In3Ga4Sn (Pmmn); DFT (r2SCAN); optical absorption per unit volume of a small spherical particle in water between 400 and 700 nm: 4.7 μm²/μm³; optical absorption per unit volume of a small spherical particle in water between 700 and 1350 nm: 1.2 μm²/μm³